{"formula": "monoclinic Y2Sc3AlN6", "sg": "No. 5", "case": "Mg(Sc) (site 2 of 3), 1 of 12 replaced", "xc": "PET-OMAD-S (machine-learned potential)", "energy of substitution [eV]": 2.70}
{"formula": "triclinic PtSeBr2", "sg": "No. 2", "xc": "r²SCAN+rVV10", "shortest Pt–Se bond length [angstrom]": 2.39, "shortest Se–Br bond length [angstrom]": 2.43, "shortest Pt–Br bond length [angstrom]": 2.51}
{"formula": "ScZr2Ni3Al3", "sg": "Amm2", "xc": "r²SCAN", "ħω_p (intraband, unscreened) [eV]": 3.45, "minimum unscreened plasma energy over polarizations [eV]": 2.14, "energy of the lowest plasmon mode [eV]": 16.09, "solar-weighted absorptance of an optically thick sample [%]": 43, "visible light transmittance of a 10 nm film [%]": 17, "spectral extent of optical hyperbolicity [eV]": 0.23}
{"formula": "stannite Cu2HgSiTe4", "sg": "No. 121", "case": "(001) facet", "xc": "r²SCAN+rVV10", "VBM depth below vacuum [eV]": 4.77}